Simulation summary

Nd2NiO4 (P42/ncm) was studied in r²SCAN, where its Neel temperature without 4f moments equals 241 K, its mean field temperature without 4f moments equals 532 K, its Curie Weiss temperature without 4f moments equals -489 K, its magnon bandwidth equals 156 meV and its fastest magnon speed equals 64 km/s. Within r²SCAN, Pt$_{2}$AgSn (No. 123) is found to have an interband ε2 (3 eV) of 14 and an interband ε2 (5 eV) of 7.7. Within r2SCAN+rVV10, ordered Sr$_{0.5}$Ca$_{0.5}$As (No. 189) (T = 600 K) is found to have a median free path (heat carriers) of 20 nm, a median speed (heat carriers) of 2.5 km/s and a median lifetime (heat carriers) of 6.9 ps. Within r²SCAN, Ni$_{3}$In$_{7}$(111) surface (No. 229) (nonmagnetic calculation) is found to have a work function of 4.01 eV. Within HSE, Si-site W (W$_{Si}$) in 4H-silicon carbide (Wyckoff position 2a (0, 0, 0)) is found to have a zero phonon line (hole capture at charge 0) of 1.66 eV, a relaxation energy (hole capture at charge 0) of 0.35 eV, a mean phonon energy (hole capture at charge 0) of 91 meV, a lower bound on the Huang Rhys factor (hole capture at charge 0) of 3.8, an emission peak if radiative (hole capture at charge 0) of 1.31 eV and an emission width at 300 K (hole capture at charge 0) of 0.43 eV. PrHg(100) on top of InGaAs$_{2}$(001) [zincblende (100)] was studied in r2SCAN+rVV10, where its shortest distance across equals 2.78 Å and its interface dipole equals -0.801 eV. Cs$_{2}$AuBr (No. 160) was studied in r²SCAN (remark: without LO-TO splitting), where its highest zone-center phonon equals 80 cm-1. Within r2SCAN+rVV10, SiO$_{2}$/Ta$_{2}$O$_{5}$-doped HfO$_{2}$ glass (6.2 mol% SiO$_{2}$ and 2.6 mol% Ta$_{2}$O$_{5}$) (remark: a learned potential made the glass; this method failed its lab check; its conductivities tend to be low) is found to have a Allen-Feldman thermal conductivity (100 K) of 0.399 W/(m K), a Allen-Feldman thermal conductivity (150 K) of 0.548 W/(m K), a Allen-Feldman thermal conductivity (200 K) of 0.663 W/(m K), a Allen-Feldman thermal conductivity (250 K) of 0.747 W/(m K), a Allen-Feldman thermal conductivity (400 K) of 0.885 W/(m K) and a Allen-Feldman thermal conductivity (500 K) of 0.928 W/(m K). Cd4ZnS5 (I-4m2) was studied in Stillinger-Weber (force field), where its shear modulus (Hill average) equals 37.12 GPa, its Young's modulus (Hill average) equals 93.70 GPa, its elastic constant C11 equals 126.3 GPa, its elastic constant C12 equals 30.84 GPa, its elastic constant C13 equals 42.64 GPa and its elastic constant C33 equals 106.2 GPa. Fe-site Co (Co$_{Fe}$) in iron(III) fluoride (FeF$_{3}$) (No. 141) (1 of 8 replaced) was studied in r2SCAN+rVV10, where its net spin moment of the cell equals 1 μB and its largest spin moment on one atom equals 4.151 μB. Rb$_{2}$PdAuF$_{6}$ (No. 225) was studied in HSE (remark: doubtful: a missing or small moment may come from starting with too little spin, or none), where its density of states within about 0.2 eV of the Fermi level equals 0.233 states/eV per atom. Within r2SCAN+rVV10, Fddd TiGe2(010) on P4/nmm BaHCl(001) is found to have a shortest distance across of 2.61 Å and an interface dipole of 0.76 eV. Sr$_{4}$InBi$_{8}$ (No. 25) was studied in r2SCAN+rVV10, where its plasma frequency equals 3.70 eV, its rms Fermi velocity equals 7.48 ×10⁵ m/s, its resistivity times mean free path equals 30.4 ×10⁻¹⁶ Ω m², its lowest plasma frequency equals 1.48 eV, its highest plasma frequency equals 4.60 eV and its resistivity times mean free path along best axis equals 22.0 ×10⁻¹⁶ Ω m². Hole-type charge carriers in SrBiGaO$_{5}$ (No. 15) was studied in HSE06 + spin-orbit coupling, where its Seebeck coefficient at 300 K (doping 1e+18 per cm³) equals 682 μV/K, its Seebeck coefficient at 300 K (doping 1e+19 per cm³) equals 484 μV/K, its Seebeck coefficient at 300 K (doping 1e+20 per cm³) equals 286 μV/K and its Seebeck coefficient at 300 K (doping 1e+21 per cm³) equals 98 μV/K. Within HSE, Na$_{3}$Y$_{3}$NpSe$_{8}$ (No. 166) is found to have a computed band gap of 2.42 eV. HfTiSnO$_{6}$ (No. 102) (T = 600 K) was studied in r²SCAN, where its frequency below which heat is carried (50%) equals 71 cm-1 and its frequency below which heat is carried (90%) equals 232 cm-1. Within r²SCAN, KYbS$_{2}$ (No. 166) is found to have an interband ε2 (0.5 eV) of 0.80, an interband ε2 (0.75 eV) of 4.7, an interband ε2 (1 eV) of 2.5, an interband ε2 (1.25 eV) of 1.4, an interband ε2 (1.5 eV) of 1.2 and an interband ε2 (2 eV) of 0.81. Within r2SCAN+rVV10, C30H12F6N2O2S4 (P-1) is found to have an energy above hull of 289 meV/atom, a cohesive energy of 5.46 eV/atom and a density of 1.81 g/cm³. CsLi3Cl4 (Cmcm) was studied in r2SCAN shifted to the HSE06 gap, where its refractive index at long wavelengths equals 1.65, its electronic permittivity equals 2.71, its refractive index at 589 nm equals 1.66, its birefringence at long wavelengths equals 0.014, its birefringence at 589 nm equals 0.015 and its Abbe number equals 51. Within HSE, a neutral Ir vacancy in Y2Ir3Rh (R-3m) (24-atom cell, from the pure elements) (remark: doubtful: it includes the strain energy of another functional's geometry) is found to have a formation energy of 2.55 eV. Ti$_{2}$AlSi$_{3}$(113) surface (No. 38) was studied in r²SCAN, where its adsorption energy of H by r2SCAN equals -0.45 eV, its adsorption energy of N by r2SCAN equals -1.61 eV and its adsorption energy of H less that of N by r2SCAN equals 1.16 eV. Within r2SCAN+U, CaMnF$_{6}$(311) surface (No. 225) (F-terminated, with half a layer of Ca and 2 F beneath, from the bulk band edges) is found to have a surface electron affinity of 5.94 eV. Within r²SCAN, Hf$_{3}$Sb (No. 82) is found to have an elastic constant (C11) of 195 GPa, an elastic constant (C12) of 106 GPa, an elastic constant (C13) of 71.0 GPa, an elastic constant (C33) of 213 GPa, an elastic constant (C44) of 54.4 GPa and an elastic constant (C66) of 59.3 GPa. LiInSn$_{2}$Br$_{6}$ (No. 146) was studied in r2SCAN+rVV10, where its nearest neighbours (Li–Br) equals 2.76 Å, its nearest neighbours (Sn–Br) equals 2.77 Å and its nearest neighbours (In–Br) equals 3.14 Å.